crystal & symmetry & system & theory & remark & result \\
\hline
Eu$_5$Ru$_2$O$_{12}$ & C2/m, monoclinic & - & r2SCAN & - & mean Eu on-site force constant 197 N/m; mean Ru on-site force constant 501 N/m; mean O on-site force constant 165 N/m \\
PbBeF$_4$ & I4$_1$/amd, tetragonal & - & r2SCAN & - & DOS effective mass m$_d$* of the conduction band 6.1 m0; effective conduction band density of states (300 K) 3.8e+20 cm^-3; ΔE to next CB 0.19 eV; hole effective mass m$_p$* 2.7 m0; m$_{dh}$* 8.0 m0; effective density of states for holes at room temperature 5.7e+20 cm^-3 \\
V$_2$MoO$_8$(010)/rhombohedral Al$_2$O$_3$(0001) & - & - & r²SCAN+rVV10 & - & work of separation per unit area 1.00 J m-2; minimum distance across the interface d$_{min}$ 1.83 Å; interface dipole 0.489 eV \\
VPbO$_2$ & R-3m, rhombohedral & +3% uniaxial strain along [1-100] & PBEsol & - & cell volume per atom 14.3 A^3/atom \\
Ag$_2$PSe$_3$ & P2$_1$2$_1$2$_1$, orthorhombic & - & r2SCAN & - & bulk modulus divided by modulus of rigidity 2.45; longitudinal speed of sound 3.00 km s⁻¹; shear wave velocity 1.54 km s⁻¹; average sound velocity 1.73 km s⁻¹; Θ$_D$ 180 K; minimum lattice thermal conductivity 0.42 W/mK \\
BiNiO(AsO$_4$) & P-1, triclinic & - & r²SCAN+U & - & calculated density 6.71 g/cm^3; energy relative to competing phases -12 meV per atom \\
ordered W$_{0.5}$Mo$_{0.5}$Ge$_2$ & P4/mmm, tetragonal & - & r2SCAN & - & formation energy from the elements 0.01 eV/atom \\
ZrNiCuSi$_2$ & I-4m2, tetragonal & +2.4% uniaxial strain along [100] & SevenNet-l3i5 (machine-learned potential) & - & total energy per atom referenced to zero strain 2.992 meV per atom; stress along the uniaxial loading direction (positive for tension) 2.900 GPa \\
Mg$_2$Ir$_5$SnSi$_2$ & P4/mbm, tetragonal & - & r2SCAN & - & Ir 5d orbital occupancy per atom 8.3; iridium 5d band centre (filled states only, Fermi level at zero) -3.05 eV; Sn 5s orbital occupancy per atom 1.4; tin 5s band centre (filled states only, Fermi level at zero) -8.71 eV; Sn 5p orbital occupancy per atom 2.8; tin 5p band centre (filled states only, Fermi level at zero) -4.41 eV \\
AuGaO2 & R-3m & - & r²SCAN with spin–orbit coupling & The undoped crystal's own electrons and holes change the coefficient by 10 μV/K or more up to 10¹⁸ per cm³ at 300 K, up to 10²⁰ at 600 K and up to 10²⁰ at 900 K, and the second set's often at heavier doping and lower temperature too. Those values hang on the gap, and on giving electrons and holes the same relaxation time. r2SCAN usually makes a gap too narrow. HSE06 gives these bands a gap of 0.94 eV & undoped a-axis Seebeck coefficient at room temperature 227 μV/K; undoped a-axis Seebeck coefficient at 600 K 170 μV/K; undoped a-axis Seebeck coefficient at 900 K 143 μV/K; undoped c-axis Seebeck coefficient at room temperature -238 μV/K; undoped c-axis Seebeck coefficient at 600 K -166 μV/K; undoped c-axis Seebeck coefficient at 900 K -153 μV/K \\
BaErAgSe$_3$ & Cmcm, orthorhombic & - & r²SCAN and r²SCAN+rVV10 & - & low-frequency dielectric constant 15.5 \\
V$_2$MoO$_8$(010)/WS$_2$(0001) & - & - & r²SCAN+rVV10 & - & work of separation per unit area 0.31 J m-2; minimum distance across the interface d$_{min}$ 2.92 Å; interface dipole 1.72 eV \\